| Formula | Symmetry | Theory | Result | experiment |
|---|---|---|---|---|
| NbPt3 | Pmmn | PET-OMAD, quasi-harmonic to first order (on a structure that the potential relaxed and DFT didn't) | mean linear thermal expansion at 300 K by a learned potential 10.6 10⁻⁶/K; mean linear thermal expansion from 300 to 1000 K by a learned potential 10.9 10⁻⁶/K; thermal expansion along a at 300 K by a learned potential 7.7 10⁻⁶/K; thermal expansion along b at 300 K by a learned potential 12.4 10⁻⁶/K; thermal expansion along c at 300 K by a learned potential 11.8 10⁻⁶/K | - |
| half-Heusler TaRuSb | - | PET-OMAD, quasi-harmonic to first order (on a structure that the potential relaxed and DFT didn't) | mean linear thermal expansion at 300 K by a learned potential 7.5 10⁻⁶/K; mean linear thermal expansion from 300 to 1000 K by a learned potential 7.8 10⁻⁶/K; mean Grüneisen parameter at 300 K by a learned potential 1.93; thermal expansion along a at 300 K by a learned potential 7.5 10⁻⁶/K; thermal expansion along b at 300 K by a learned potential 7.5 10⁻⁶/K; thermal expansion along c at 300 K by a learned potential 7.5 10⁻⁶/K | - |
| CuAlO2 | R-3m | PET-OMAD, quasi-harmonic to first order (on a structure that the potential relaxed and DFT didn't) | mean linear thermal expansion at 300 K by a learned potential 7.0 10⁻⁶/K; mean linear thermal expansion from 300 to 1000 K by a learned potential 9.0 10⁻⁶/K; mean Grüneisen parameter at 300 K by a learned potential 1.18; thermal expansion along a at 300 K by a learned potential 11.0 10⁻⁶/K; thermal expansion along b at 300 K by a learned potential 11.0 10⁻⁶/K; thermal expansion along c at 300 K by a learned potential -0.9 10⁻⁶/K | linear thermal expansion coefficient 4.1 10⁻⁶/K (delafossite, along c), linear thermal expansion coefficient 4.1 10⁻⁶/K (delafossite, along c, 298 to 1273 K) |
| Ir5Zn2GeB2 | P4/mbm | a learned potential, quasi-harmonic to first order, on a structure that the potential relaxed and DFT didn't | mean linear thermal expansion at 300 K by a learned potential 8.7 10⁻⁶/K; mean linear thermal expansion from 300 to 1000 K by a learned potential 9.3 10⁻⁶/K; mean Grüneisen parameter at 300 K by a learned potential 2.31; thermal pressure coefficient at 300 K by a learned potential 6.71 MPa/K; thermal expansion along a at 300 K by a learned potential 8.5 10⁻⁶/K; thermal expansion along b at 300 K by a learned potential 8.5 10⁻⁶/K | - |
| Zr5NiSb3 | P63/mcm | a learned potential, quasi-harmonic to first order, on a structure that the potential relaxed and DFT didn't | mean linear thermal expansion at 300 K by a learned potential 9.0 10⁻⁶/K; mean linear thermal expansion from 300 to 1000 K by a learned potential 9.3 10⁻⁶/K; mean Grüneisen parameter at 300 K by a learned potential 1.80; thermal pressure coefficient at 300 K by a learned potential 3.50 MPa/K; thermal expansion along a at 300 K by a learned potential 6.9 10⁻⁶/K; thermal expansion along b at 300 K by a learned potential 6.9 10⁻⁶/K | - |
| La3TiBi2Sb3 | P63/mcm | a learned potential, quasi-harmonic to first order, on a structure that the potential relaxed and DFT didn't | mean linear thermal expansion at 300 K by a learned potential 13.2 10⁻⁶/K; mean linear thermal expansion from 300 to 1000 K by a learned potential 13.4 10⁻⁶/K; mean Grüneisen parameter at 300 K by a learned potential 1.75; thermal pressure coefficient at 300 K by a learned potential 2.53 MPa/K; thermal expansion along a at 300 K by a learned potential 13.3 10⁻⁶/K; thermal expansion along b at 300 K by a learned potential 13.3 10⁻⁶/K | - |
| TmHg2Zn | Fm-3m | a learned potential, quasi-harmonic to first order, on a structure that the potential relaxed and DFT didn't | mean linear thermal expansion at 300 K by a learned potential 22.7 10⁻⁶/K; mean Grüneisen parameter at 300 K by a learned potential 2.72; thermal pressure coefficient at 300 K by a learned potential 5.42 MPa/K; thermal expansion along a at 300 K by a learned potential 22.7 10⁻⁶/K; thermal expansion along b at 300 K by a learned potential 22.7 10⁻⁶/K; thermal expansion along c at 300 K by a learned potential 22.7 10⁻⁶/K | - |
| BaRh2Si2 | I4/mmm | PET-OMAD, quasi-harmonic to first order (on a structure that the potential relaxed and DFT didn't) | mean linear thermal expansion at 300 K by a learned potential 15.0 10⁻⁶/K; thermal expansion along a at 300 K by a learned potential 14.1 10⁻⁶/K; thermal expansion along b at 300 K by a learned potential 14.1 10⁻⁶/K; thermal expansion along c at 300 K by a learned potential 16.7 10⁻⁶/K | - |
| chromic arsenate | P-421m | PET-OMat, quasi-harmonic to first order (on a structure that the potential relaxed and DFT didn't) | mean linear thermal expansion at 300 K by a learned potential 7.3 10⁻⁶/K; mean linear thermal expansion from 300 to 1000 K by a learned potential 9.2 10⁻⁶/K; thermal expansion along a at 300 K by a learned potential 10.0 10⁻⁶/K; thermal expansion along b at 300 K by a learned potential 10.0 10⁻⁶/K; thermal expansion along c at 300 K by a learned potential 1.7 10⁻⁶/K | - |
| lanthanum hexaboride | Pm-3m | PET-MAD, quasi-harmonic to first order (on a structure that the potential relaxed and DFT didn't) | mean linear thermal expansion at 300 K by a learned potential 8.8 10⁻⁶/K; mean linear thermal expansion from 300 to 1000 K by a learned potential 11.3 10⁻⁶/K; mean Grüneisen parameter at 300 K by a learned potential 1.41; thermal expansion along a at 300 K by a learned potential 8.8 10⁻⁶/K; thermal expansion along b at 300 K by a learned potential 8.8 10⁻⁶/K; thermal expansion along c at 300 K by a learned potential 8.8 10⁻⁶/K | linear thermal expansion coefficient 6.4 10⁻⁶/K (cubic, ceramic), linear thermal expansion coefficient 6.4 10⁻⁶/K (mean from 293 K to between 773 and 1073 K, X-ray lattice constants) |
| AlRhTa2O8 | Imm2 | a learned potential, quasi-harmonic to first order, on a structure that the potential relaxed and DFT didn't | mean linear thermal expansion at 300 K by a learned potential 3.6 10⁻⁶/K; mean linear thermal expansion from 300 to 1000 K by a learned potential 4.9 10⁻⁶/K; mean Grüneisen parameter at 300 K by a learned potential 0.93; thermal pressure coefficient at 300 K by a learned potential 2.56 MPa/K; thermal expansion along a at 300 K by a learned potential 3.1 10⁻⁶/K; thermal expansion along b at 300 K by a learned potential 2.1 10⁻⁶/K | - |
| Zr5PdBi3 | P63/mcm | a learned potential, quasi-harmonic to first order, on a structure that the potential relaxed and DFT didn't | mean linear thermal expansion at 300 K by a learned potential 10.5 10⁻⁶/K; mean linear thermal expansion from 300 to 1000 K by a learned potential 10.8 10⁻⁶/K; mean Grüneisen parameter at 300 K by a learned potential 1.99; thermal pressure coefficient at 300 K by a learned potential 3.66 MPa/K; thermal expansion along a at 300 K by a learned potential 9.0 10⁻⁶/K; thermal expansion along b at 300 K by a learned potential 9.0 10⁻⁶/K | - |